Computed values

| Formula | Space group | Functional | Vibrational free energy at 50 K [meV per atom] | Vibrational free energy at 100 K [meV per atom] | Vibrational free energy at 200 K [meV per atom] | Vibrational free energy at 298 K [meV per atom] | Vibrational free energy at 600 K [meV per atom] | Vibrational free energy at 1000 K [meV per atom] |
|---|---|---|---|---|---|---|---|---|
| monoclinic FeMnF5 | C2/c, monoclinic | r²SCAN+U | 48 | 46 | 32 | 9 | -101 | -303 |
| AsS2 | C2 | r²SCAN+rVV10 | 39 | 35 | 16 | -12 | -138 | -365 |
| half-Heusler BiPdSc | F-43m, cubic | r2SCAN | 25 | 20 | -3 | -37 | -185 | -441 |
| monoclinic V5RbS8 | Cm, monoclinic | r2SCAN | 43 | 40 | 27 | 5 | -106 | -311 |
| trigonal Ag2SrBaAs2 | P-3m1, trigonal | r²SCAN+rVV10 | 19 | 12 | -15 | -55 | -220 | -500 |
| tetragonal InCd2AgSe4 | I-42m, tetragonal | r²SCAN+rVV10 | 21 | 13 | -15 | -55 | -221 | -502 |
| cubic CdPo | F-43m, cubic | r²SCAN+rVV10 | 12 | 1 | -36 | -86 | -282 | -603 |
| monoclinic CrK2H2F8 | P2_1/c, monoclinic | r²SCAN+U | 85 | 82 | 69 | 47 | -56 | -244 |
| rhombohedral CsTe2O6 | R-3m, rhombohedral | r2SCAN | 60 | 57 | 45 | 24 | -76 | -264 |
| β-FeSO4 | - | r²SCAN+U | 91 | 90 | 81 | 66 | -11 | -164 |
| NaGaTe2 | I4/mcm | r²SCAN+rVV10 | 19 | 12 | -16 | -57 | -224 | -506 |
| triclinic AlKH4P4O14 | P-1, triclinic | r²SCAN+rVV10 | 131 | 130 | 123 | 112 | 51 | -77 |
| orthorhombic NiBaGe | Pnma, orthorhombic | r2SCAN | 24 | 18 | -8 | -45 | -202 | -469 |
| orthorhombic ZnHo2S4 | Pnma, orthorhombic | r2SCAN | 34 | 30 | 12 | -17 | -148 | -381 |
| trigonal AlSiAsS | P3m1, trigonal | r²SCAN+rVV10 | 49 | 47 | 34 | 13 | -93 | -291 |
| triclinic Zr3Y4O12 | P-1, triclinic | r2SCAN | 64 | 62 | 54 | 38 | -47 | -216 |
| orthorhombic KSr4B3O9 | Ama2, orthorhombic | r2SCAN | 81 | 79 | 68 | 50 | -39 | -209 |
| Li2MnO2 | P-3m1 | r²SCAN+U | 70 | 69 | 63 | 49 | -27 | -184 |
| monoclinic Sn2Zn2SbP3 | C2, monoclinic | r²SCAN+rVV10 | 36 | 32 | 13 | -16 | -145 | -376 |
| tetragonal MnPr2BaS5 | I4/mcm, tetragonal | r2SCAN | 30 | 26 | 5 | -26 | -165 | -409 |
| rhombohedral MoLiO2 | R-3m, rhombohedral | r²SCAN+U | 64 | 62 | 54 | 39 | -45 | -213 |
| In3S4 | Fd-3m | r2SCAN | 28 | 23 | 2 | -31 | -175 | -424 |
| orthorhombic Na4AsO5H | Pnma, orthorhombic | r2SCAN | 80 | 77 | 66 | 47 | -49 | -230 |
| rhombohedral InBiO3 | R3c, rhombohedral | r2SCAN | 51 | 49 | 35 | 13 | -93 | -292 |
| MgNi2O4 | I41/a | r²SCAN+U | 75 | 75 | 69 | 57 | -14 | -162 |
| NbRhSn | F-43m | r2SCAN | 32 | 29 | 12 | -16 | -144 | -374 |
| orthorhombic Ag2Na4AsP | Amm2, orthorhombic | r2SCAN | 25 | 20 | -3 | -38 | -187 | -445 |
| rhombohedral Ni3C | R-3c, rhombohedral | r2SCAN | 56 | 54 | 42 | 22 | -79 | -269 |
| monoclinic SnGe2O6 | C2/c, monoclinic | r2SCAN | 76 | 75 | 66 | 50 | -33 | -196 |
| NbFeRuGa | F-43m | r2SCAN | 37 | 35 | 22 | -2 | -118 | -330 |
| orthorhombic Ti5B6 | Cmmm, orthorhombic | r2SCAN | 86 | 85 | 82 | 72 | 11 | -124 |
| hexagonal InPt2Y | P6_3/mmc, hexagonal | r2SCAN | 20 | 13 | -14 | -52 | -216 | -492 |